Computed values

When tetragonal ordered Mg0.25Hg0.25Zn0.5S (I-42m) is calculated with r²SCAN (remark: signs depend on the cell's orientation), the second-harmonic coefficient (d14) is 16.0 pm/V. When monoclinic K3La(AsO4)2 (P21) is calculated with r²SCAN (remark: signs depend on the cell's orientation), the second-harmonic coefficient (d14) is -0.14 pm/V, the second-harmonic coefficient (d23) is -0.14 pm/V, the second-harmonic coefficient (d16) is 0.06 pm/V and the second-harmonic coefficient (d22) is 0.05 pm/V. When tetragonal ZnInGaSe4 (I-4) is calculated with r²SCAN (remark: signs depend on the cell's orientation), the second-harmonic coefficient (d14) is 38.3 pm/V and the second-harmonic coefficient (d31) is -5.27 pm/V. When KMgP3O9 (P-6c2) is calculated with r²SCAN (remark: signs depend on the cell's orientation), the second-harmonic coefficient (d22) is -0.23 pm/V. We ran r²SCAN on monoclinic Se3S2 (Cc) (remark: signs depend on the cell's orientation) and found that its second-harmonic coefficient (d11) is 34.6 pm/V, its second-harmonic coefficient (d13) is -11.0 pm/V, its second-harmonic coefficient (d33) is -9.97 pm/V, its second-harmonic coefficient (d31) is 7.44 pm/V, its second-harmonic coefficient (d12) is 5.22 pm/V and its second-harmonic coefficient (d32) is 3.10 pm/V. When rhombohedral CsIO3 (R3m) is calculated with r²SCAN (remark: signs depend on the cell's orientation), the second-harmonic coefficient (d31) is 4.57 pm/V, the second-harmonic coefficient (d33) is 4.42 pm/V and the second-harmonic coefficient (d22) is -2.99 pm/V. When orthorhombic SrCaMgSbP (Cmc21) is calculated with r²SCAN (remark: signs depend on the cell's orientation), the second-harmonic coefficient (d33) is -8.74 pm/V, the second-harmonic coefficient (d32) is 8.15 pm/V and the second-harmonic coefficient (d31) is -7.61 pm/V. We ran r²SCAN on SnP3O9 (P312) (remark: signs depend on the cell's orientation) and found that its second-harmonic coefficient (d22) is 0.19 pm/V. We ran r²SCAN on Tb(HCO2)3 (R3m) (remark: signs depend on the cell's orientation) and found that its second-harmonic coefficient (d22) is 2.12 pm/V, its second-harmonic coefficient (d33) is -0.57 pm/V and its second-harmonic coefficient (d31) is -0.18 pm/V. When orthorhombic MoO2F2 (Pmc21) is calculated with r²SCAN (remark: signs depend on the cell's orientation), the second-harmonic coefficient (d33) is -12.2 pm/V, the second-harmonic coefficient (d31) is -0.58 pm/V and the second-harmonic coefficient (d32) is 0.31 pm/V. When CdZnTeSe (I212121) is calculated with r²SCAN (remark: signs depend on the cell's orientation), the second-harmonic coefficient (d14) is -41.8 pm/V. We ran r²SCAN on tetragonal BaLa2S4 (I-42d) (remark: signs depend on the cell's orientation) and found that its second-harmonic coefficient (d14) is 5.45 pm/V. When rhombohedral CaY2HfO6 (R3) is calculated with r²SCAN (remark: signs depend on the cell's orientation), the second-harmonic coefficient (d11) is 0.66 pm/V, the second-harmonic coefficient (d31) is 0.50 pm/V, the second-harmonic coefficient (d33) is -0.21 pm/V and the second-harmonic coefficient (d22) is 0.00 pm/V. We ran r²SCAN on rhombohedral ordered CdTe0.75Se0.25 (R3m) (remark: signs depend on the cell's orientation) and found that its second-harmonic coefficient (d33) is -83.2 pm/V, its second-harmonic coefficient (d22) is -46.6 pm/V and its second-harmonic coefficient (d31) is 26.8 pm/V. We ran r²SCAN on Al2SnO(BO3)2 (R32) (remark: signs depend on the cell's orientation) and found that its second-harmonic coefficient (d11) is -3.08 pm/V. When orthorhombic SnO (Pmn21) is calculated with r²SCAN (remark: signs depend on the cell's orientation), the second-harmonic coefficient (d31) is -13.9 pm/V, the second-harmonic coefficient (d33) is -0.59 pm/V and the second-harmonic coefficient (d32) is -0.57 pm/V. We ran r²SCAN on rhombohedral Mg3InGaO6 (R3m) (remark: signs depend on the cell's orientation) and found that its second-harmonic coefficient (d33) is -0.67 pm/V, its second-harmonic coefficient (d22) is -0.20 pm/V and its second-harmonic coefficient (d31) is 0.09 pm/V. When hexagonal AgAuAl2O4 (P-6m2) is calculated with r²SCAN (remark: signs depend on the cell's orientation), the second-harmonic coefficient (d22) is 2.20 pm/V. When Mg5Te4S (I-4m2) is calculated with r²SCAN (remark: signs depend on the cell's orientation), the second-harmonic coefficient (d31) is -7.46 pm/V. We ran r²SCAN on Cs2Al2As2O7 (Imm2) (remark: signs depend on the cell's orientation) and found that its second-harmonic coefficient (d31) is 1.32 pm/V, its second-harmonic coefficient (d32) is -1.10 pm/V and its second-harmonic coefficient (d33) is 0.47 pm/V. When trigonal SrInAlF6 (P312) is calculated with r²SCAN (remark: signs depend on the cell's orientation), the second-harmonic coefficient (d22) is 1.26 pm/V. We ran r²SCAN on Mg3B7O13F boracite (remark: signs depend on the cell's orientation) and found that its second-harmonic coefficient (d33) is -0.83 pm/V, its second-harmonic coefficient (d22) is -0.32 pm/V and its second-harmonic coefficient (d31) is 0.30 pm/V. We ran r²SCAN on hexagonal Cs3B6H12Se4Br (P63mc) (remark: signs depend on the cell's orientation) and found that its second-harmonic coefficient (d33) is 1.18 pm/V and its second-harmonic coefficient (d31) is -0.07 pm/V. When MgAgAs-type TiPtGe is calculated with r²SCAN (remark: signs depend on the cell's orientation), the second-harmonic coefficient (d14) is -13.0 pm/V.